First-principles data

r2SCAN meta-GGA predicts that AgAuNa2Se2 in P-6m2 (at the lattice parameters of Na2AgAuTe2) has an average nearest-neighbor distance ⟨dNN⟩ of 2.950 Å and an average Se-site bond length (3 nearest neighbors) of 2.715 Å.
r2SCAN with HSE06 band edges predicts that the point defect As_{S} in InS in Pnnm (in the growth environment that most promotes this defect) has a ΔEf(q = -1) with the Fermi energy at the VBM of 2.25 eV.
r2SCAN meta-GGA gives ErPPd in Pnma an unscreened plasma frequency of 0.51 eV, a root-mean-square Fermi velocity of 3.42 ×10⁵ m/s, a product of electrical resistivity ρ and carrier mean free path λ of 720 ×10⁻¹⁶ Ω m², a minimum plasma frequency of 0.30 eV, an ωp,max of 0.71 eV and a product of bulk resistivity and mean free path (ρ0λ) along the optimal axis of 397 ×10⁻¹⁶ Ω m².
r2SCAN meta-GGA gives PtSSn in R3 a net magnetic moment μ of 0.00 Bohr magnetons per atom.
r2SCAN meta-GGA gives B4HoW in Pbam an electric field gradient (EFG) Vzz at tungsten nuclei of -9.78 ×10²¹ V/m² and an electric field gradient asymmetry η at the tungsten nucleus of 0.03.
MACE-MPA-0 (machine-learned potential) gives AlLi2Zn3 in R-3m a frequency of the highest optical mode at Γ in the computed cell of 329.6 cm-1.
HISS+SOC gives TeZn in P42/mnm a calculated bandgap of 2.38 eV. Experiment gives TeZn (F-43m) a band gap of 2.2 eV (approximate).
r2SCAN meta-GGA gives AuInSTe in R3m (remark: doubtful) an average vF of 3.951 10⁵ m/s.
r2SCAN meta-GGA predicts that HfRu6Ga5 in Cmmm has a real part of the relative permittivity at 633 nm of 6.3 and an Im(ε) at 633 nm of 9.3.
r2SCAN+rVV10 gives the ordered RbBr0.5Cl2.5 (101) surface in Pmc21 a specific surface energy of 0.23 J m-2.
r2SCAN + spin-orbit coupling gives electrons in P2Se6Sr2 in P21/c a Seebeck coefficient at 900 K and a carrier concentration of 1e+18 cm⁻³ of -746 μV/K, a Seebeck coefficient at 900 K and a carrier concentration of 1e+19 cm⁻³ of -548 μV/K, a Seebeck coefficient at 900 K and a carrier concentration of 1e+20 cm⁻³ of -350 μV/K and a Seebeck coefficient at 900 K and a carrier concentration of 1e+21 cm⁻³ of -155 μV/K.
r2SCAN+rVV10 predicts that BrOTl in Pmmn has an E_above_hull of 0.0 meV/atom, an energy of cohesion of 2.96 eV per atom, a volumetric mass density of 7.27 g/cm³ and a heat of formation with spin-orbit effects included of -0.701 eV per atom.
r2SCAN meta-GGA predicts that BaBiLaO6Sr in P-1 has an average volume of barium atoms by Bader partitioning of 23.6 Å^3, an average volume of strontium atoms by Bader partitioning of 18.0 Å^3, an average volume of lanthanum atoms by Bader partitioning of 18.1 Å^3, an average volume of bismuth atoms by Bader partitioning of 12.6 Å^3 and an average volume of oxygen atoms by Bader partitioning of 15.5 Å^3.
r2SCAN meta-GGA gives F7K2N in P-1 an average volume of potassium atoms by Bader partitioning of 18.9 Å^3, an average volume of nitrogen atoms by Bader partitioning of 8.9 Å^3 and an average volume of fluorine atoms by Bader partitioning of 16.0 Å^3.
r2SCAN meta-GGA gives AlLa3MnS7 in P63 a specific heat (300 K) of 0.383 J g⁻¹ K⁻¹.
HSE06 hybrid DFT gives Ir2Si2Sr in P4/nmm a calculated bandgap of 0.00 eV.
r2SCAN meta-GGA gives Co2Hf3 in C2/m a net magnetic moment μ of 0.06 Bohr magnetons per atom.
r2SCAN+rVV10 predicts that AcRb3Te6U2 in C2/m has an E_above_hull of 4 meV/atom, an energy of cohesion of 4.19 eV per atom, a volumetric mass density of 5.90 g/cm³ and a heat of formation with spin-orbit effects included of -1.383 eV per atom.
LAK gives Ca6S5Se in C2/m a directional harmonic mean hole mass ⟨1/mh*⟩⁻¹ of 0.548 m_e.
r2SCAN meta-GGA gives norbergite (F2Mg3O4Si) (at a temperature of 300 K) a κL along a of 8.3 W/(m·K), a LTC along the b-axis of 9.0 W/(m·K) and a κL along c of 10 W/(m·K).
r2SCAN meta-GGA predicts that Co2Ge2ScY in P-3m1 has a μ_0M_s of 0.24 T and a spin polarization ratio at the Fermi level of -12 %.
r2SCAN meta-GGA predicts that Ga2Ir7Y3 in R-3m has a volume per atom of 17.4 A^3/atom.
r2SCAN meta-GGA gives Ca2N4NpTh in P2/m an E_above_hull of 26 meV/atom, an energy of cohesion of 5.76 eV per atom and a volumetric mass density of 7.81 g/cm³.
r2SCAN+rVV10 with HSE06 band edges predicts that Zr on Sc's site in Sr3ScP3 in P21/c (in the growth that favours it most) has a formation energy with the Fermi level at midgap of 0.25 eV.